DFT results

Compound, Space group, Theory, Result
Sr₃Se₂S, P-3m1, r²SCAN+rVV10, K/G 1.51; compressional wave velocity 4.65 km/s; S-wave velocity VS 2.76 km/s; average sound velocity 3.05 km/s; ΘD 295 K; minimum phonon thermal conductivity 0.59 W m⁻¹ K⁻¹
BaMn3S4, I-42d, DFT (r2SCAN), mass density 3.66 g/cm³; cohesive energy (E_coh) 4.35 eV/atom